DFT results

| formula | system | theory | remark | result |
|---|---|---|---|---|
| amorphous WO$_{3}$ | molybdenum dopant on a tungsten site | hybrid DFT (HSE06) | this method failed its lab check; a learned potential made the glass | standard deviation over sites of the transition level above valence band (+1/0) 0.23 eV; standard deviation over sites of the transition level above valence band (0/-1) 0.30 eV; standard deviation over sites of the transition level above valence band (-1/-2) 0.21 eV |
| Cmc21 Si2N2O(100) on I4/mmm Ba2ZrO4(110), fit 2 | - | r2SCAN+rVV10 | - | shortest distance across 1.63 Å |